Computed values

Within r²SCAN, the Fe-Pd-Cu compound Fe5Pd6Cu in Immm is found to have a total magnetic moment per formula unit of 18.06 μB.
Within r²SCAN, Ga2O6SiSr in P21/c is found to have a total magnetic moment per formula unit of 0.00 μB.
SrRh2Sb2 in P4/nmm was studied in r2SCAN+rVV10 (remark: the magnetic order is undecided), where its total magnetic moment per formula unit equals 0.00 μB.
Within r2SCAN+rVV10, N2O9Zr2 in C2/m is found to have a total magnetic moment per formula unit of 0.00 μB.
Within HSE, enargite-type copper(I) tetrathiophosphate is found to have a total magnetic moment per formula unit of 0.00 μB.
protactinium neptunium nitride (Pa3NpN7) in Cmcm was studied in r²SCAN, where its total magnetic moment per formula unit equals 1.00 μB.
barium cobalt nickel germanide (Ba6Co2NiGe3) in Cm was studied in GGA-PBEsol (remark: another spin order may be lower), where its total magnetic moment per formula unit equals 1.51 μB.
barium chromium tin oxide (Ba2CrSn2O8) in P4bm was studied in r²SCAN (remark: another spin order may be lower), where its total magnetic moment per formula unit equals 2.00 μB.
Within r²SCAN, Sc3SiTe2 in P-3m1 is found to have a total magnetic moment per formula unit of 0.00 μB.
Within GGA-PBE, titanium monophosphide in P63/mmc is found to have a total magnetic moment per formula unit of 0.24 μB.
delafossite AgO2Sc was studied in r²SCAN, where its total magnetic moment per formula unit equals 0.00 μB.
Within GGA-PBE, barium gallium tantalum oxide (Ba2GaTaO6) in Fm-3m is found to have a total magnetic moment per formula unit of 0.00 μB.
Within vdW-DF-cx, the Fe-Cu-Al-In compound FeCu2Al2In2 in F222 (remark: another spin order may be lower) is found to have a total magnetic moment per formula unit of 1.35 μB.
Within GGA-PBEsol, the Sr-Eu-Mg compound SrEu3Mg4 in P4/mmm (remark: another spin order may be lower) is found to have a total magnetic moment per formula unit of 21.53 μB.
beryllium hafnium selenide (BeHfSe3) in Cmc21 was studied in rev-vdW-DF2, where its total magnetic moment per formula unit equals 0.00 μB.
Within r2SCAN+rVV10, MgCdGe2N4 in Pc is found to have a total magnetic moment per formula unit of 0.00 μB.